Computed values

| Formula | Symmetry | Case | Functional | Remark | Result |
|---|---|---|---|---|---|
| Co5Ni2 | C2/m | (001) surface, 5.4 Å film | PBEsol+DMFT | - | electronic heat capacity coefficient γ 304.50 mJ/(mol K²) |
| nickel gold tin antimonide (Ni2AuSn2Sb2) | R-3m, rhombohedral | (10-11) face, 7.3 Å film | PBEsol+DMFT | - | electronic heat capacity coefficient γ 8.575 mJ/(mol K²) |
| amorphous indium zinc tin oxide (Zn/(In+Zn+Sn) = 0.35, Sn/(In+Zn+Sn) = 0.19) | - | - | r²SCAN+rVV10 | a learned potential made the glass | vibrational entropy at 300 K 2.68 k_B per atom; zero-point energy 60.8 meV/atom |
| intermetallic MgPtZn | Amm2, orthorhombic | - | r²SCAN | - | energy above hull 49 meV/atom; cohesive energy 3.59 eV/atom; states at Fermi level 0.24 per eV per atom; unenhanced Sommerfeld coefficient 1.68 mJ/(mol K²); density 10.35 g/cm³; formation energy with spin-orbit coupling -0.610 eV/atom |
| In2PAs | P21/m, monoclinic | - | PET-OMAD-S (machine-learned potential) | - | lowest optical phonon at the zone centre (negative if imaginary) 35.27 cm⁻¹; mean linear thermal expansion coefficient at 300 K 6.672 10⁻⁶/K; mean Grüneisen parameter at 300 K 0.734; heat capacity at constant pressure at 300 K 93.52 J/(mol K); entropy at 298.15 K 145.76 J/(mol K) |
| FeCoGaSi | F-43m | - | r²SCAN | - | energy above hull 139 meV/atom; cohesive energy 4.39 eV/atom; states at Fermi level 0.21 per eV per atom; unenhanced Sommerfeld coefficient 1.92 mJ/(mol K²); density 8.02 g/cm³ |
| lutetium tantalum oxide (Lu3TaO7) | C2221, orthorhombic | - | r²SCAN, quasi-harmonic to first order, at constant pressure, with the electrons' part, if any | - | heat capacity at constant pressure at 300 K by r2SCAN 218 J/(mol K) |
| indium aluminum arsenide (In4AlAs5) | I-4m2, tetragonal | - | PET-OMAD-S (machine-learned potential) | - | lowest optical phonon at the zone centre (negative if imaginary) 42.51 cm⁻¹; mean linear thermal expansion coefficient at 300 K 4.294 10⁻⁶/K; mean Grüneisen parameter at 300 K 0.491; heat capacity at constant pressure at 300 K 235.7 J/(mol K); entropy at 298.15 K 381.0 J/(mol K) |